Simulation summary

norsethite BaMg(CO$_3$)$_2$ in R-3c was studied in r²SCAN, where its mean on site force constant (Ba) equals 89 N/m, its mean on site force constant (Mg) equals 162 N/m, its mean on site force constant (C) equals 910 N/m and its mean on site force constant (O) equals 397 N/m. Within r2SCAN+rVV10, Na3ErCl6 in P21/c is found to have a mean on site force constant (Na) of 31 N/m, a mean on site force constant (Er) of 181 N/m and a mean on site force constant (Cl) of 61 N/m.